[DFT (r2SCAN)] Sc4P2SeS (space group I-4m2): formation energy = -1.89 eV per atom
[DFT (r2SCAN)] Pt2Sb (space group #12): DOS at the Fermi level (SOC included) = 0.49 per eV per atom
[r²SCAN with HSE06 band edges] CdBeGe2P4 (space group #82), O_P defect, in the growth that favours it most: defect formation energy at mid-gap = 2.93 eV
[DFT (r2SCAN)] IrInSe3 (space group #143): In 5s PDOS per atom integrated over occupied states = 1.1, occupied In 5s band center relative to the valence band maximum = -5.74 eV, In 5p PDOS per atom integrated over occupied states = 1.6, Ir 5d PDOS per atom integrated over occupied states = 7.7, occupied Ir 5d band center relative to the valence band maximum = -2.49 eV, Se 4p PDOS per atom integrated over occupied states = 4.4
[SevenNet-l3i5 (machine-learned potential)] Pb3P2Se6 (space group #147), -1% uniaxial strain along [1-100]: E_strain = 0.195 meV/atom, tension-positive uniaxial stress = -0.206 GPa
[r²SCAN+rVV10] Ba8As5 (space group #12): volume = 46.5 Å³/atom
[hybrid DFT (HSE06)] β-Si3N4, C_Si-Mg_Si complex: E_bind (isolated defects minus complex) for C_Si (q = 0) + Mg_Si (q = 0) -> (C_Si–Mg_Si) (q = 0) = 2.75 eV, E_bind (isolated defects minus complex) for C_Si (q = 0) + Mg_Si (q = -1) -> (C_Si–Mg_Si) (q = -1) = 1.24 eV, E_bind (isolated defects minus complex) for C_Si (q = 0) + Mg_Si (q = -2) -> (C_Si–Mg_Si) (q = -2) = 0.46 eV
[r²SCAN+rVV10] BaYAgSe2S (space group Cmcm): hole effective mass along a = 0.39 m0, hole effective mass along the b axis = 0.94 m0, m*h,∥c = 1.3 m0